According to r2SCAN+rVV10, monoclinic ordered Sn0.5Ge0.5Se in #14 has a unit cell volume (16 atoms) of 409.2 Å³.
According to revPBE, hexagonal C6CrTa3V2 in #174 has a unit cell volume of 133.4 Å³, a number of atoms in the cell of 12 and a volume per atom of 11.11 Å³.
According to DFT (LDA), hexagonal BeHfSi in #194 has a unit cell volume of 81.15 Å³ and a number of atoms in the cell of 6.
According to SevenNet-l3i5 (machine-learned potential), orthorhombic O6Si2Sn in #21 has a unit cell volume of 297.9 Å³ and a number of formula units Z of 2.
At the PBE+rVV10L level, monoclinic ordered Zr0.5Ti0.5O2 in #7 shows a unit cell volume of 133.2 Å³, a number of atoms in the cell of 12 and a volume per atom of 11.10 Å³.
At the hybrid DFT (HSE06) level, Cs3LiMoWO8 in P3m1 shows a unit cell volume (14 atoms) of 299.6 Å³ and a volume per atom of 21.40 Å³.
According to OFR2, anti-CdI2-type CTa2 has a unit cell volume (3 atoms) of 41.17 Å³.
At the r2SCAN+rVV10 level, trigonal S7SeW3Zr in #156 shows a unit cell volume (12 atoms) of 231.6 Å³ and a volume per atom of 19.30 Å³.
According to hybrid DFT (HSE06), tetragonal HfMnSc2 in #123 (remark: doubtful) has a unit cell volume (4 atoms) of 90.00 Å³ and a volume per atom of 22.50 Å³.
At the DFT (r2SCAN) level, orthorhombic AsGeNi2Y in #42 shows a unit cell volume (Z = 4) of 316.7 Å³.
At the DFT (r2SCAN) level, cubic CaO4Sc3 in #221 shows a unit cell volume (Z = 1) of 92.40 Å³.
At the SevenNet-0 (machine-learned potential) level, monoclinic NbO4Y in #13 shows a unit cell volume (12 atoms) of 152.2 Å³.
According to DFT (PBEsol), monoclinic AlInTe3 in #11 has a unit cell volume (10 atoms) of 343.4 Å³.
According to DFT (r2SCAN), cubic AlGeMn6 in #200 has a unit cell volume (8 atoms) of 113.5 Å³ and a volume per atom of 14.19 Å³.
According to DFT (r2SCAN), orthorhombic LuNbO4 in #36 has a unit cell volume (Z = 4) of 312.1 Å³.
According to DFT (r2SCAN), trigonal Be3GeMgN4 in #156 has a unit cell volume (Z = 1) of 75.96 Å³.
According to PET-OMat-S (machine-learned potential), CaAgGeSi2 in I4mm has a unit cell volume (Z = 2) of 201.2 Å³ and a volume per atom of 20.12 Å³.
At the DFT (r2SCAN) level, Ta2W6CoAl in Cmmm shows a unit cell volume of 312.4 Å³ and a number of atoms in the cell of 20.
At the PET-OMAD-S (machine-learned potential) level, orthorhombic Cd2MgS3 in #36 shows a unit cell volume (Z = 4) of 575.2 Å³.
According to DFT (r2SCAN), orthorhombic GeO4Si in #20 has a unit cell volume of 344.0 Å³ and a number of formula units Z of 4.
At the DFT (PBEsol) level, tetragonal BaFe2O6Zr in #123 (remark: doubtful) shows a unit cell volume of 106.8 Å³, a number of atoms in the cell of 10 and a volume per atom of 10.68 Å³.
According to DFT (r2SCAN), orthorhombic In2PdSr3 in #62 has a unit cell volume (24 atoms) of 815.5 Å³.
According to DFT (PBEsol), orthorhombic CuO3Sn in #29 has a unit cell volume (20 atoms) of 216.9 Å³.
According to DFT (PBE), tetragonal HgP6Sn3Zn2 in #115 has a unit cell volume of 290.7 Å³ and a number of atoms in the cell of 12.